{"compound": "AuCuF6", "space_group": "R-3", "method": "DFT-PBEsol", "unit-cell volume (hexagonal axes) [Å³]": 339.1, "number of atoms in the cell": 24}
{"compound": "carbon disulfide (CS2)", "space_group": "Pa-3", "method": "DFT (LDA)", "unit-cell volume (Z = 4) [Å³]": 272.4, "volume per atom [Å³]": 22.70}
{"compound": "TiTa2Mo6", "space_group": "P-31m", "method": "DFT (r2SCAN)", "unit-cell volume [Å³]": 145.6, "number of atoms in the cell": 9}
{"compound": "baryte (barium sulfate)", "method": "DFT (LDA)", "unit-cell volume [Å³]": 325.7, "number of formula units Z": 4}
{"compound": "Ac2Ag5Zn5", "space_group": "Pmmm", "method": "DFT (r2SCAN)", "unit-cell volume [Å³]": 245.8, "number of atoms in the cell": 12}
{"compound": "CaMn3Ge", "space_group": "P6/mmm", "method": "DFT (r2SCAN)", "unit-cell volume (10 atoms) [Å³]": 208.0}
{"compound": "barium hexafluorohafnate (BaHfF6)", "space_group": "Cmme", "method": "PET-MAD-S 1.6 (machine-learned potential)", "unit-cell volume [Å³]": 474.1, "number of formula units Z": 4, "volume per atom [Å³]": 14.82}
{"compound": "2H-silicon carbide", "space_group": "P6_3mc", "method": "DFT-PBEsol", "unit-cell volume [Å³]": 41.87, "number of atoms in the cell": 4}
{"compound": "CsRaI3", "space_group": "Cmcm", "method": "r2SCAN+rVV10", "unit-cell volume [Å³]": 1058, "number of formula units Z": 4}
{"compound": "Sc2BN3", "space_group": "P4/mmm", "method": "DFT-PBEsol", "unit-cell volume (Z = 2) [Å³]": 121.4}
{"compound": "AlGa4NP4", "space_group": "R3m", "method": "hybrid DFT (HSE06)", "unit-cell volume (hexagonal axes) [Å³]": 549.7, "number of formula units Z": 3}
{"compound": "beta-NiGa", "method": "vdW-DF2", "unit-cell volume [Å³]": 27.59, "number of atoms in the cell": 2}